Computed values

## inverse perovskite PbBa3O
PBE+D3(BJ) results
cell volume: 163.7 Å³
number of formula units Z: 1

## PdHf5 in P4/mmm, no. 123
hybrid DFT (HSE06) results
cell volume: 127.5 Å³
number of formula units Z: 1
volume per atom: 21.25 Å³